Computed values

Q: What does r2SCAN+U give for La$_3$U$_2$O$_{10}$ (#8)?
A: The volume of the conventional unit cell is 425.4 Å³ and the number of atoms in the cell is 30.

Q: What does r²SCAN give for LiGaSi (F-43m)?
A: The volume of the conventional unit cell is 201.1 Å³, the number of formula units Z is 4 and the volume per atom is 16.76 Å³.

Q: What does HSE12s give for LaRuCuB$_2$ (#119)?
A: The volume of the conventional unit cell (Z = 2) is 145.3 Å³.

Task: estimate the GGA-PBEsol result for ordered Al$_{1.5}$In$_{0.5}$PO$_5$ (#1).
Answer: volume of the conventional unit cell 165.0 Å³, number of atoms in the cell 16 and volume per atom 10.31 Å³

Q: What does PET-OMAD-S (machine-learned potential) give for VNb$_2$N$_3$ (#8)?
A: The volume of the conventional unit cell is 119.6 Å³ and the number of atoms in the cell is 12.

Q: What does GGA-PBEsol give for ZrGeO4 (Cmmm)?
A: The volume of the conventional unit cell (Z = 2) is 133.6 Å³.

Q: What does r²SCAN give for BeCu2SiSe4 (Fmm2)?
A: The volume of the conventional unit cell is 631.2 Å³, the number of formula units Z is 4 and the volume per atom is 19.72 Å³.

Task: estimate the MACE-MPA-0 (machine-learned potential) result for Na$_4$NpO$_5$ (#87).
Answer: volume of the conventional unit cell 276.7 Å³ and number of atoms in the cell 20

Task: estimate the r²SCAN result for CsAgF$_3$ (#140).
Answer: volume of the conventional unit cell 350.9 Å³, number of formula units Z 4 and volume per atom 17.55 Å³

Task: estimate the r²SCAN result for Mg$_2$Hg$_2$Zn$_3$S$_7$ (#8).
Answer: volume of the conventional unit cell (Z = 2) 618.8 Å³

Task: estimate the vdW-DF3-opt2 result for Pb2V2O5(SeO3)2 (P-1).
Answer: volume of the conventional unit cell (34 atoms) 475.7 Å³ and volume per atom 13.99 Å³

Task: estimate the GGA-PBEsol result for Pd6GeSi2 (P-62m).
Answer: volume of the conventional unit cell 127.8 Å³ and number of atoms in the cell 9

Q: What does r²SCAN give for TiIrAl2 (I-4m2)?
A: The volume of the conventional unit cell is 117.4 Å³ and the number of atoms in the cell is 8.

Q: What does PBE+rVV10L give for L12 Pt$_3$Ag?
A: The volume of the conventional unit cell (4 atoms) is 63.10 Å³ and the volume per atom is 15.77 Å³.

Q: What does r²SCAN give for CaSn$_2$O$_5$ (#15)?
A: The volume of the conventional unit cell (Z = 4) is 448.1 Å³.

Q: What does GGA-PBE give for Ta3NbTi2C6 (C2)?
A: The volume of the conventional unit cell is 261.3 Å³ and the number of formula units Z is 2.